r2SCAN meta-GGA predicts that monoclinic Ca₂PdInO₆ [P2₁/c] has a plasma energy of 1.06 eV, a √⟨v_F²⟩ of 1.05 ×10⁵ m/s, a ρλ of 49.7 ×10⁻¹⁶ Ω m², a ħω_p,min of 1.03 eV, a largest intraband plasma frequency of 1.11 eV and a ρ0λ along the best axis of 45.8 ×10⁻¹⁶ Ω m².
r²SCAN+rVV10 predicts that rhombohedral InGeSe [R3̄m] has an electron DOS effective mass of 0.063 mₑ, an effective conduction band density of states (300 K) of 4e+17 cm^-3, an energy of the next conduction band above the lowest one of 0.87 eV, a hole mass of 0.20 mₑ, a mdh* of 0.48 mₑ and an effective valence band density of states (300 K) of 8.3e+18 cm^-3.
HSE06 hybrid DFT gives monoclinic MgB₂O₄(1 1 0) surface [C2/c] (top layer O, then B, from the bulk band edges) a surface ionization energy of 8.69 eV.
r2SCAN meta-GGA predicts that La3NiCu3 [C2/m] has a Fermi-level density of states of 0.59 per eV per atom.